compound, space group, method, result
AlSr3As3, Cmce, r²SCAN+rVV10, mean on-site interatomic force constant (IFC) for Sr 67 N/m; mean on-site interatomic force constant (IFC) for Al 150 N/m; mean on-site interatomic force constant (IFC) for As 97 N/m
Bi3Sn2Au4, C2/m, r²SCAN+rVV10, Bi 6s orbital occupancy per atom 1.9; DOS-weighted average of E − EF over occupied Bi 6s states -10.98 eV; Bi 6p orbital occupancy per atom 3.2; DOS-weighted average of E − EF over occupied Bi 6p states -3.09 eV
SrIn4Ga2, Cmmm, r2SCAN meta-GGA, ΔEf -0.2 eV atom⁻¹
NpThNa2N4, P2/m, r2SCAN meta-GGA, m*_DOS (electrons) 2.0 m₀; effective density of states for electrons at T = 300 K 7.1e+19 per cm³; E(next same-spin CB) − E(lowest CB) 0.09 eV; effective mass of holes 1.6 m₀; mdh* 2.3 m₀; effective valence band density of states (300 K) 8.5e+19 per cm³